DFT results

r2SCAN run on YPt2B (P6222) finished: bulk modulus = 171 GPa
r²SCAN+U run on CsV3[BP2O8(OH)2]2·2H2O (C2/m, monoclinic) finished: energy above hull = 0.0 meV/atom, density = 3.14 g/cm³ [experiment: CsV3(H2O)2(B2P4O16(OH)4) (phase not stated): density 3.161 g/cm³ (monoclinic, X-ray density)]
r²SCAN+rVV10 run on C8H5N5 (P-1, triclinic) finished: nearest neighbours (C–H) = 1.08 Å, nearest neighbours (C–N) = 1.15 Å
r²SCAN+U run on SrLa2Mn2O7 (I4/mmm, tetragonal) finished: quadrupole coupling size (La) = 79.4 MHz, highest NQR line (La) = 17.0 MHz, field gradient Vzz (Mn) = 1.86 ×10²¹ V/m², field gradient's asymmetry (Mn) = 0.00, quadrupole coupling size (Mn) = 14.9 MHz, highest NQR line (Mn) = 4.46 MHz
r²SCAN+U run on GaCrO3 (C2/c), at 300 K finished: lattice thermal conductivity = 29 W/(m K), isotopically pure lattice thermal conductivity = 30 W/(m K), lattice thermal conductivity in 100 nm grains = 12 W/(m K), lattice thermal diffusivity = 10 mm²/s, isochoric heat capacity = 2.81 MJ/(m³ K), heat capacity weighted anharmonic linewidth percent of frequency = 0.56
r²SCAN+U run on CuZnNiO3 (P21/c) finished: net moment = 0.00 μB per atom
PBEsol run on NbWAsP (Imm2, orthorhombic) finished: lowest optical phonon at the zone centre (negative if imaginary) = 153.9 cm⁻¹, electron-phonon coupling constant λ = 0.308, electrons' mean free path at 300 K = 8.265 nm
r²SCAN+rVV10 run on interface between Cu (111) and rock salt-type VC (001) finished: work of separation = 2.45 J/m², work of adhesion (at most twice the metal's surface energy) = 2.45 J/m², contact angle = 71 degrees, spacing = 1.99 Å
r2SCAN run on LaRhGa5 (P4/mmm, tetragonal) finished: lattice constant a = 4.402 Å, lattice constant c = 7.024 Å
r²SCAN+U run on Ba3Ti20O40 (C2/m) finished: volume = 12.2 Å³ per atom
r2SCAN run on NaTl4F12 (I4/mmm, tetragonal) finished: nearest neighbours (Tl–F) = 2.18 Å, nearest neighbours (Na–F) = 2.50 Å
r²SCAN+rVV10 shifted to the HSE06 gap run on UO2(OH)2 (Cmce, orthorhombic) finished: refractive index at 589 nm (along a) = 1.95, refractive index at 589 nm (along b) = 2.09, refractive index at 589 nm (along c) = 1.91 [experiment: UO2(OH)2 (β, Pbca): refractive index 1.745 (at 589 nm, middle principal value), refractive index 1.78 (at 589 nm, greatest principal value)]
r2SCAN run on zinc-blende SnGe finished: volume = 28.8 Å³ per atom
r²SCAN shifted to the HSE06 gap with spin–orbit coupling run on NaBiCd2F8 (I4/mmm, tetragonal) finished: refractive index at long wavelengths = 1.65, electronic permittivity = 2.73, refractive index at 589 nm = 1.68, birefringence at long wavelengths = 0.013, birefringence at 589 nm = 0.015, Abbe number = 41
r²SCAN+U run on Ca3CoScO6 (R-3c, rhombohedral) finished: gap slope with pressure = 5.0 meV/GPa, calculated gap slope with log volume = -0.70 eV, calculated least direct gap slope with log volume = -1.06 eV, hydrostatic bulk modulus = 141 GPa
r²SCAN shifted to the HSE06 gap run on BaMg3(CO3)4 (R32, rhombohedral) finished: onset of direct absorption at 1 per μm = 7.07 eV, calculated onset above band gap = 0.26 eV, onset of direct absorption at 10 per μm = 8.18 eV, direct absorption at 589 nm = 0.00 per μm, efficiency of an ideal solar cell 0.5 μm thick by direct absorption = 0.0 %